Simulation summary

1. ordered Sn₀.₇₅Ge₀.₂₅Te [R3m]: HSE06 calculated minimum direct energy gap 0.33 eV, calculated fundamental gap including spin–orbit effects 0.18 eV, calculated direct band gap with SOC 0.18 eV
2. C₆H₆N₂O₄ [Pc]: HSE06 calculated minimum direct energy gap 4.82 eV, calculated fundamental gap including spin–orbit effects 4.74 eV